Simulation summary

| Compound | Space group | Theory | Conventional cell volume (20 atoms) [Å³] | Volume per atom [Å³] |
|---|---|---|---|---|
| monoclinic BiSb3STe2Se3 | Cm | PBE+D3(BJ) | 569.4 | 28.47 |